{"formula": "AuAg3", "sg": "P-6m2", "xc": "MS-PBEl", "cell volume per atom [Å^3/atom]": 17}
{"formula": "Sc4MgRh2Cu", "sg": "R-3m", "xc": "r²SCAN", "cell volume per atom [Å^3/atom]": 18}
{"formula": "InSe", "sg": "I4/mmm", "case": "holes", "xc": "HSE06 + SOC", "thermoelectric power at 600 K and a carrier density of 1e+18 cm⁻³ [μV/K]": -20, "thermoelectric power at 600 K and a carrier density of 1e+19 cm⁻³ [μV/K]": 78, "thermoelectric power at 600 K and a carrier density of 1e+20 cm⁻³ [μV/K]": 157, "thermoelectric power at 600 K and a carrier density of 1e+21 cm⁻³ [μV/K]": 69}
{"formula": "K3LiSiO4", "sg": "P21/c", "xc": "r²SCAN", "electron effective mass m* [m_e]": 0.51}
{"formula": "ZrNiBi", "sg": "Cmcm", "xc": "r2SCAN+rVV10", "incompressibility [GPa]": 56}
{"formula": "non-crystalline In–O (40 at.% In and 60 at.% O)", "case": "Mo dopant on an In site (MoIn)", "xc": "HSE06", "remark": "this method missed its lab check; a learned potential made the glass", "SD of vertical charge transition level from E_VBM across defect sites (q: +2 → +3) [eV]": 0.12, "SD of vertical charge transition level from E_VBM across defect sites (q: +1 → +2) [eV]": 0.26}
{"formula": "non-crystalline Sb0.34Se0.37S0.29", "xc": "r2SCAN+rVV10", "mass density [g/cc]": 4.624, "mean nearest-neighbour bond distance [angstrom]": 2.553}
{"formula": "ScSbTe3", "sg": "Pnma", "xc": "r2SCAN + SOC", "energy separation of the spin-split valence bands [meV]": 0.00, "valence-band spin-splitting constant [eV Å]": 0.00, "magnitude of the conduction-band spin splitting [meV]": 0.00, "conduction band spin splitting parameter α_c [eV Å]": 0.00}
{"formula": "NiPd3O6", "sg": "Cmmm", "xc": "r2SCAN+U", "Ni 3d PDOS per atom integrated over occupied states": 8.2, "DOS-weighted average of E − E_VBM over occupied Ni 3d states [eV]": -3.77, "Pd 4d PDOS per atom integrated over occupied states": 8.1, "DOS-weighted average of E − E_VBM over occupied Pd 4d states [eV]": -3.84, "O 2p PDOS per atom integrated over occupied states": 4.9, "DOS-weighted average of E − E_VBM over occupied O 2p states [eV]": -4.30}
{"formula": "LiAgAl2Se4", "sg": "I-4", "xc": "MACE-MPA-0 (machine-learned potential)", "incompressibility [GPa]": 41}
{"formula": "ordered GeSe0.25S0.75", "sg": "P-1", "xc": "HSE06", "computed bandgap [eV]": 1.6}
{"formula": "hexagonal lanthanum sesquioxide", "sg": "P-3m1", "case": "Cr dopant on a La site (CrLa), under the most favorable growth conditions for the defect", "xc": "r2SCAN with HSE06 band edges", "formation energy in the +3 charge state with the Fermi level at the valence band maximum [eV]": -3.58, "formation energy in the +2 charge state with the Fermi level at the valence band maximum [eV]": -2.17, "formation energy in the 0 charge state with the Fermi level at the valence band maximum [eV]": 2.62, "formation energy in the -2 charge state with the Fermi level at the valence band maximum [eV]": 10.47, "formation energy in the -3 charge state with the Fermi level at the valence band maximum [eV]": 15.23}
{"formula": "a-Co0.63Zr0.14Y0.12Fe0.11", "xc": "r²SCAN", "remark": "a learned potential made the glass", "constant-volume specific heat (harmonic approximation, 100 K) [J/g·K]": 0.236, "constant-volume specific heat (harmonic approximation, 150 K) [J/g·K]": 0.298, "constant-volume specific heat (harmonic approximation, 200 K) [J/g·K]": 0.328, "constant-volume specific heat (harmonic approximation, 250 K) [J/g·K]": 0.343, "constant-volume specific heat (harmonic approximation, 300 K) [J/g·K]": 0.352, "constant-volume specific heat (harmonic approximation, 400 K) [J/g·K]": 0.361}
{"formula": "NaBa2ReO6", "sg": "Fm-3m", "case": "holes in the valence band", "xc": "HSE06 + SOC", "thermoelectric power at room temperature and a carrier density of 1e+18 cm⁻³ [μV/K]": 774, "thermoelectric power at room temperature and a carrier density of 1e+19 cm⁻³ [μV/K]": 576, "thermoelectric power at room temperature and a carrier density of 1e+20 cm⁻³ [μV/K]": 379, "thermoelectric power at room temperature and a carrier density of 1e+21 cm⁻³ [μV/K]": 187}
{"formula": "AsRhF6", "sg": "R-3", "xc": "r²SCAN", "cell volume per atom [Å^3/atom]": 13}
{"formula": "Rh6Zn5Ge", "sg": "Cmmm", "xc": "r²SCAN", "L* (CIELAB colour)": 76, "color coordinate a*": -2, "b*": 0.00, "CIELAB chroma C*": 2}